Calculated properties

rhombohedral Ge$_7$Si$_2$C (No. 160), under 3 GPa pressure
functional: r2SCAN
relative volume change: -3.236 %

rhombohedral TiSiC$_2$ (No. 160), under 6 GPa pressure
functional: PBEsol
relative volume change: -2.949 %

SiCl3 (R-3), at 1 GPa
functional: HSE06+D3
relative volume change: -12.12 %